Simulation summary

When TlCs3O2 (Pmmn) is calculated with r²SCAN+rVV10, the in-plane m_e* is 0.68 m_e, the electron DOS effective mass is 3.0 m_e, the effective density of states for electrons at T = 300 K is 1.3e+20 cm⁻³, the ΔE to next CB is 0.00 eV, the hole effective mass is 3.0 m_e and the in-plane effective mass of holes is 2.8 m_e.